{"formula": "Fe2Pd6Ag", "sg": "C2/m", "xc": "r2SCAN+SOC", "μ_orb of Ag (spins ∥ b) [Bohr magnetons]": 0.002}
{"formula": "Fe3Co4Ge", "sg": "P4/mmm", "xc": "r2SCAN+SOC", "orbital magnetic moment of cobalt with spins along c [Bohr magnetons]": 0.051, "cobalt orbital moment m_orb for S ∥ a [Bohr magnetons]": 0.051}
{"formula": "B2 VRu", "xc": "r2SCAN+SOC", "vanadium orbital moment m_orb for S ∥ a [Bohr magnetons]": -0.005, "ruthenium orbital moment m_orb for S ∥ a [Bohr magnetons]": 0.013}
{"formula": "AgPd2F6", "sg": "C2/m", "xc": "r2SCAN+SOC", "μ_orb of Ag (spins ∥ b) [Bohr magnetons]": 0.038, "μ_orb of Pd (spins ∥ b) [Bohr magnetons]": 0.027, "orbital moment of Ag with magnetisation in the [1 0 0.80] direction [Bohr magnetons]": 0.039, "orbital moment of Pd with magnetisation in the [1 0 0.80] direction [Bohr magnetons]": 0.009}
{"formula": "Zr2CrZn", "sg": "P4/mmm", "xc": "r2SCAN+SOC", "orbital magnetic moment of chromium with spins along c [Bohr magnetons]": -0.041, "chromium orbital moment m_orb for S ∥ a [Bohr magnetons]": -0.030}